MgV4O9 in P4/n / r²SCAN+U / density 3.84 g/cm³ / energy above competing phases 57 meV/atom
amorphous Ta$_{0.5}$Ti$_{0.24}$La$_{0.15}$Nb$_{0.11}$O$_{2.23}$ / r²SCAN+rVV10 (remark: a learned potential made the glass) / density 6.37 g/cm³
amorphous Sb19Sn11Te64S6 / r²SCAN+rVV10 (remark: a learned potential made the glass) / density 5.804 g/cm³ / Young's modulus 23.039 GPa / mean coordination 2.763 / mean bond length 2.894 Å / formation energy -0.026 eV/atom
orthorhombic perovskite TcSrO$_{3}$ in Pnma / DFT-r2SCAN / density 6.27 g/cm³ / energy above competing phases -61 meV/atom / cohesive energy 5.74 eV/atom
NaCl-type zinc monoselenide / HSE06+D3 / density 6.64 g/cm³ / energy above competing phases 249 meV/atom; vs lab value: ZnSe (F-43m): density = 5.26 g/cm³ (theoretical density)
Ti$_{3}$InN$_{3}$ in P4/nmm / DFT-r2SCAN / density 5.84 g/cm³ / energy above competing phases 92 meV/atom / cohesive energy 5.98 eV/atom / states at Fermi level 0.38 per eV per atom
MoWScO$_{6}$ in P$\bar{3}$1c / r²SCAN+U / density 6.66 g/cm³
ZrSBr in F-43m / DFT-r2SCAN / density 4.35 g/cm³ / cohesive energy 5.02 eV/atom